Computed values

Within DFT (r2SCAN), Cu2Au2Ga [#15] is found to have a unit cell volume of 292.6 Å³ and a number of formula units Z of 4. BaHfV2O8 [#164] was studied in PET-OMat-S (machine-learned potential), where its volume of the unit cell equals 207.5 Å³ and its number of atoms in the cell equals 12. Within r2SCAN+D4, SeOBr2 [#19] is found to have a conventional cell volume of 433.8 Å³ and a number of atoms in the cell of 16. Within DFT (r2SCAN), Be2HfO4 [#21] is found to have a cell volume V of 120.3 Å³ and a number of formula units Z of 2. Within DFT (r2SCAN), ScHf3Pt2 [Pmc21] is found to have a cell volume of 242.8 Å³, a number of atoms in the cell of 12 and a volume per atom of 20.23 Å³. Within DFT-LDA, LaTiZnGe2 [#119] is found to have a unit-cell volume of 191.6 Å³ and a number of formula units Z of 2. FeTaP2 [#62] was studied in DFT (PBE), where its volume of the conventional unit cell equals 219.0 Å³ and its number of formula units Z equals 4. Within DFT (r2SCAN), KPb2Br5 [#140] is found to have a volume of the unit cell (32 atoms) of 1030 Å³.